Hf2VCo3 [R-3m] by DFT-r2SCAN => C11 358 GPa, C12 98.1 GPa, C13 131 GPa, C33 369 GPa, C44 56.8 GPa, C14 -0.9 GPa
BaSn2VF8 [P-1] by r2SCAN+U => C45 1.0 GPa, C46 0.3 GPa, C56 1.0 GPa
KWO(P2O7) [P21/c] by r2SCAN+U => C44 17.0 GPa, C55 20.0 GPa, C66 37.8 GPa, C15 -2.1 GPa, C25 0.6 GPa, C35 -10.3 GPa
ZnGa2SeS3 [P1] by DFT-r2SCAN => C45 -0.6 GPa, C46 0.0 GPa, C56 0.7 GPa
trigonal FeGa2S4 by r2SCAN+rVV10 => C11 115 GPa, C12 32.9 GPa, C13 16.2 GPa, C33 54.8 GPa, C44 12.7 GPa, C14 -0.8 GPa
La2MnO5 [P21/c] by r2SCAN+U => C46 -8.1 GPa
SrScGe [P4/nmm] by DFT-r2SCAN => C11 95.0 GPa, C12 20.2 GPa, C13 25.3 GPa, C33 77.0 GPa, C44 30.2 GPa, C66 39.8 GPa
K2Cu3Zn(PO4)3F [P21/m] by DFT-r2SCAN => C11 117 GPa, C12 29.8 GPa, C13 37.5 GPa, C22 90.1 GPa, C23 16.9 GPa, C33 68.4 GPa